Simulation summary

We ran MACE-MPA-0 (machine-learned potential) on K3As5O9 (P31m) and found that its unit-cell volume (Z = 1) is 358.8 Å³ and its volume per atom is 21.10 Å³.